* Li6BiSb (#166): r²SCAN bismuth 6s occupation number per atom 1.7, centre of gravity of the occupied Bi 6s states with respect to the top of the valence band -10.49 eV, bismuth 6p occupation number per atom 4.8, centre of gravity of the occupied Bi 6p states with respect to the top of the valence band -1.96 eV, antimony 5s occupation number per atom 1.6, centre of gravity of the occupied Sb 5s states with respect to the top of the valence band -8.98 eV
* Ca2Rh12Ge7 (#174): r²SCAN rhodium 4d occupation number per atom 8.4, occupied Rh 4d band center relative to the Fermi level -2.60 eV, germanium 4s occupation number per atom 1.4, occupied Ge 4s band center relative to the Fermi level -9.51 eV, germanium 4p occupation number per atom 2.8, occupied Ge 4p band center relative to the Fermi level -3.97 eV
* ordered CaNi2Sb0.5As1.5 (#115): r²SCAN nickel 3d occupation number per atom 9.0, occupied Ni 3d band center relative to the Fermi level -1.95 eV, antimony 5s occupation number per atom 1.7, occupied Sb 5s band center relative to the Fermi level -10.06 eV, antimony 5p occupation number per atom 3.6, occupied Sb 5p band center relative to the Fermi level -4.20 eV
* Nb2Ni3Ga (#194): r²SCAN gallium 4p occupation number per atom 2.6, occupied Ga 4p band center relative to the Fermi level -3.58 eV